Calculated properties

orthorhombic PdS2 was studied in r2SCAN+rVV10, where its vdW-corrected r2SCAN phonon thermal conductivity κph in the direction of best heat conduction at room temperature equals 34.4 W/mK.